[rVV10] C10H6O6 (space group C2/c), at 4.5 GPa (remark: doubtful): directional harmonic mean hole mass ⟨1/mh*⟩⁻¹ = 1.730 m₀
[DFT (PBEsol)] Na₂HgSiSe₄ (space group I-42m): directional harmonic mean hole mass ⟨1/mh*⟩⁻¹ = 1.055 m₀, second-order elastic constant C11 = 40.10 GPa, second-order elastic constant C12 = 32.59 GPa, second-order elastic constant C13 = 24.43 GPa, second-order elastic constant C33 = 53.35 GPa, second-order elastic constant C44 = -3.46 GPa
[DFT (PBEsol)] In4Al2P5As (space group P3m1): directional harmonic mean hole mass ⟨1/mh*⟩⁻¹ = 0.208 m₀
[r²SCAN+D4] CO2 (space group Pa-3) (remark: doubtful): directional harmonic mean hole mass ⟨1/mh*⟩⁻¹ = 4.160 m₀
[DFT (PBEsol)] Ba2Te2SeS (space group P1) (remark: doubtful: the gap is so narrow that the bands may be inverted): directional harmonic mean hole mass ⟨1/mh*⟩⁻¹ = 0.923 m₀
[r²SCAN+rVV10] h-boron nitride (space group P6₃/mmc), [1-100] axis strained uniaxially by +0.5% (remark: doubtful): directional harmonic mean hole mass ⟨1/mh*⟩⁻¹ = 1.008 m₀
[AM05] Sr₁₀N₄SeS₃ (space group P1): directional harmonic mean hole mass ⟨1/mh*⟩⁻¹ = 2.080 m₀
[DFT (r2SCAN)] Ga₂Al₂B₂Sb₃P₃ (space group C2): directional harmonic mean hole mass ⟨1/mh*⟩⁻¹ = 0.234 m₀, highest Γ-point phonon frequency of the simulation cell = 581.3 cm-1, mixing energy relative to GaAlBP₃ and GaAlBSb₃ in the Imm2 structure = 53.09 meV per atom
[TASK] C₂₀H₁₀Br₈O₄ (space group P-1): directional harmonic mean hole mass ⟨1/mh*⟩⁻¹ = 2.187 m₀
[r²SCAN+rVV10] La₂ZnPdO₆ (space group R-3): directional harmonic mean hole mass ⟨1/mh*⟩⁻¹ = 2.355 m₀
[DFT (r2SCAN)] scheelite-type calcium selenate: directional harmonic mean hole mass ⟨1/mh*⟩⁻¹ = 6.104 m₀
[DFT (r2SCAN)] Rb2PdCl3I (space group Amm2) (remark: doubtful): directional harmonic mean hole mass ⟨1/mh*⟩⁻¹ = 2.035 m₀